CaF6Ni (space group R-3), electron transport | HSE06+SOC (remark: The electrons are so heavy that they may hop rather than move in bands, which the calculation assumes) | 300 K Seebeck coefficient when doped to 1e+18 carriers per cubic centimeter: -816 μV/K | 300 K Seebeck coefficient when doped to 1e+19 carriers per cubic centimeter: -618 μV/K | 300 K Seebeck coefficient when doped to 1e+20 carriers per cubic centimeter: -420 μV/K | 300 K Seebeck coefficient when doped to 1e+21 carriers per cubic centimeter: -225 μV/K
CoF5In (space group C2/c) | r²SCAN+U | electron band mass: 0.53 m0
CTe2 (space group Cmce) | HSE06+D3 | calculated smallest direct band-gap energy E_g,dir: 0.90 eV | mass per unit volume: 4.87 g cm⁻³ | formation energy with respect to competing phases: 1294 meV atom⁻¹
Au2GaGe (space group R3m) | r²SCAN | interband imaginary permittivity ε″ at 0.5 eV: 77 | interband imaginary permittivity ε″ at 0.75 eV: 66 | interband imaginary permittivity ε″ at 1 eV: 57 | interband imaginary permittivity ε″ at 1.25 eV: 59 | interband imaginary permittivity ε″ at 1.5 eV: 43 | interband imaginary permittivity ε″ at 2 eV: 18
CaGa2Al4 (space group Cmmm) | r²SCAN | principal EFG component V_zz at the Ca site: 0.92 ×10²¹ V/m² | η of the EFG at Ca: 0.49 | magnitude of the Ca quadrupole coupling constant: 0.904 MHz | highest ν_NQR(Ca): 0.189 MHz | principal EFG component V_zz at the Ga site: 1.42 ×10²¹ V/m² | η of the EFG at Ga: 0.28
CuMg2AlSe4 (space group I-4) | HSE | calculated E_gap: 2.68 eV
gamma-Ge3N4 (space group Fd-3m), on the r2SCAN structure | PBE0 | calculated smallest direct band-gap energy E_g,dir: 4.22 eV
Na3Co(NO2)6 (space group R-3) | r²SCAN+U | m_h* (ab plane): 3.0 m0 | hole effective mass along c: 2.2 m0